## Ba2Cs2PSb in Cmm2
r²SCAN+rVV10 results
magnetic moment: 0.00 μB per formula unit

## Ba3SrTi3GeO12 in P21
r2SCAN results
magnetic moment: 0.00 μB per formula unit

## Br4GeLi2 in P4/mmm
r²SCAN+rVV10 results
magnetic moment: 0.00 μB per formula unit

## TlNiInI6 in P-1
r²SCAN+U+rVV10 results
remark: the magnetic order is undecided
magnetic moment: 2.00 μB per formula unit

## Br5PuTl in C2/c
r²SCAN+rVV10 results
magnetic moment: 4.00 μB per formula unit

## SiSr2Zn in Amm2
r2SCAN results
remark: the magnetic order is undecided
magnetic moment: 0.23 μB per formula unit

## BaSrCrO4 in P21/m
r²SCAN+U results
magnetic moment: 0.00 μB per formula unit

## half-Heusler MnPtSn
HSE06 results
magnetic moment: 4.40 μB per formula unit